{"compound": "orthorhombic thallium(I) iodide", "method": "revTPSS", "cell volume [Å³]": 311.1, "number of atoms in the cell": 8}
{"compound": "ordered Sr0.2Ca0.8O", "space_group": "#12", "method": "rigid-ion Morse (force field)", "cell volume [Å³]": 284.7, "number of atoms in the cell": 20}
{"compound": "MgZn17In", "space_group": "R3m", "method": "r2SCAN", "cell volume (hexagonal axes, 57 atoms) [Å³]": 892.1}
{"compound": "Ba2Ag3In5", "space_group": "Ibam", "method": "r2SCAN", "cell volume (40 atoms) [Å³]": 1103}
{"compound": "MgCr2TaO6", "space_group": "#146", "method": "CHGNet 0.3.0 (machine-learned potential)", "cell volume (hexagonal axes, Z = 3) [Å³]": 338.5}
{"compound": "CrWO4", "space_group": "#12", "method": "PBE", "cell volume (Z = 4) [Å³]": 255.4, "volume per atom [Å³]": 10.64}
{"compound": "ordered YPt4Ga0.5Al0.5", "space_group": "#65", "method": "PBEsol", "cell volume [Å³]": 415.2, "number of atoms in the cell": 24}
{"compound": "B19 VPt", "method": "r2SCAN", "cell volume [Å³]": 57.36, "number of formula units Z": 2}
{"compound": "SrRhO6I", "space_group": "#149", "method": "BLYP", "cell volume (9 atoms) [Å³]": 141.2}
{"compound": "FeGa2F9", "space_group": "P-3m1", "method": "PET-OMat-S (machine-learned potential)", "cell volume (12 atoms) [Å³]": 171.6}
{"compound": "NaCuHgSnS4", "space_group": "I-4", "method": "r2SCAN", "cell volume [Å³]": 381.7, "number of atoms in the cell": 16}
{"compound": "Dy3Fe6Si2", "space_group": "#229", "method": "PBE", "cell volume (44 atoms) [Å³]": 683.8}
{"compound": "Cs2CdBiH", "space_group": "#11", "method": "r²SCAN+rVV10", "cell volume (Z = 2) [Å³]": 385.1, "volume per atom [Å³]": 38.51}
{"compound": "SrSnS3", "space_group": "#221", "method": "TM", "cell volume [Å³]": 123.5, "number of atoms in the cell": 5}
{"compound": "Ga8NP7", "space_group": "P-4m2", "method": "r²SCAN+D4", "cell volume (16 atoms) [Å³]": 299.3}
{"compound": "ordered MgSn0.75Ge0.25N2", "space_group": "#1", "method": "r2SCAN", "cell volume (16 atoms) [Å³]": 213.6}